When HgBeTe2 (I-42d) is calculated with HSEsol, the high-frequency dielectric constant ε∞ is 8.84, the wavenumber of the lowest optical phonon at the Γ point is 37 cm⁻¹ and the highest Γ-point phonon frequency including LO–TO splitting is 473 cm⁻¹. We ran HSE06, on the structure from r2SCAN+U on Mo2O3 (R-3c) and found that its high-frequency dielectric constant ε∞ is 6.88. When Zr2TiSe6 (C2/m) is calculated with r2SCAN and r2SCAN+rVV10, the high-frequency dielectric constant ε∞ is 13.7, the n is 3.70, the birefringence is 1.375, the sub-bandgap reflectance is 0.330, the electronic polarizability is 42.6 Å³ per formula unit and the highest LO frequency of the IR-active modes is 282 cm⁻¹. When Zr2(PO4)2(SeO4) (Cc) is calculated with DFT (r2SCAN) (remark: has imaginary modes), the high-frequency dielectric constant ε∞ is 2.86, the n is 1.69, the birefringence is 0.028, the sub-bandgap reflectance is 0.066, the electronic polarizability is 24.6 Å³ per formula unit and the highest LO frequency of the IR-active modes is 1202 cm⁻¹. When NaZnHP2O7 (P-1) is calculated with hybrid DFT (HSE06), the high-frequency dielectric constant ε∞ is 2.59, the n is 1.61, the birefringence is 0.058, the sub-bandgap reflectance is 0.055 and the electronic polarizability is 10.7 Å³ per formula unit. We ran r2SCAN and HSE06 on Cu3Mo2O10 (P2_1/c) and found that its high-frequency dielectric constant ε∞ is 6.99, its ε0 − ε∞ is 10.6, its n is 2.64, its birefringence is 0.686, its sub-bandgap reflectance is 0.204 and its electronic polarizability is 32.9 Å³ per formula unit. We ran hybrid DFT (HSE06) on Sr2FeCrAsO3 (P4/nmm) and found that its high-frequency dielectric constant ε∞ is 20.5, its n is 4.52, its birefringence is 2.973, its sub-bandgap reflectance is 0.407 and its electronic polarizability is 25.3 Å³ per formula unit. When Al2TiCl8 (C2/c) is calculated with hybrid DFT (HSE06), the high-frequency dielectric constant ε∞ is 2.71, the n is 1.64, the birefringence is 0.070, the sub-bandgap reflectance is 0.059 and the electronic polarizability is 24.4 Å³ per formula unit. When LaMgCuP2 (P3m1) is calculated with DFT (r2SCAN), the high-frequency dielectric constant ε∞ is 12.0, the ε0 − ε∞ is 8.09, the n is 3.47, the birefringence is 0.037, the sub-bandgap reflectance is 0.305 and the electronic polarizability is 19.4 Å³ per formula unit. When Ba2NH (R-3m) is calculated with hybrid DFT (HSE06), the high-frequency dielectric constant ε∞ is 5.37, the n is 2.32, the birefringence is 0.128, the sub-bandgap reflectance is 0.158 and the electronic polarizability is 13.6 Å³ per formula unit. When Mg14MnVO16 (P4/mmm) is calculated with r2SCAN+U and HSE06, the high-frequency dielectric constant ε∞ is 3.19, the ε0 − ε∞ is 7.08, the n is 1.79, the birefringence is 0.017, the sub-bandgap reflectance is 0.080 and the electronic polarizability is 30.6 Å³ per formula unit. We ran hybrid DFT (HSE06) on RbTmO2 (R-3m) and found that its high-frequency dielectric constant ε∞ is 3.31, its n is 1.82, its birefringence is 0.075, its sub-bandgap reflectance is 0.085 and its electronic polarizability is 6.80 Å³ per formula unit. When TlAgS (Pnma) is calculated with DFT (r2SCAN), the high-frequency dielectric constant ε∞ is 10.5, the ε0 − ε∞ is 19.2, the n is 3.24, the birefringence is 0.277, the sub-bandgap reflectance is 0.279 and the electronic polarizability is 13.2 Å³ per formula unit. We ran r2SCAN and r2SCAN+rVV10 on K2AgBi (Cmcm) and found that its high-frequency dielectric constant ε∞ is 7.53, its ε0 − ε∞ is 4.03, its n is 2.74, its birefringence is 0.583, its sub-bandgap reflectance is 0.217 and its electronic polarizability is 22.7 Å³ per formula unit. We ran r2SCAN+U and HSE06 on GdTi2O5 (Pbam) and found that its high-frequency dielectric constant ε∞ is 4.95, its ε0 − ε∞ is 14.6, its n is 2.23, its birefringence is 0.056, its sub-bandgap reflectance is 0.144 and its electronic polarizability is 13.0 Å³ per formula unit.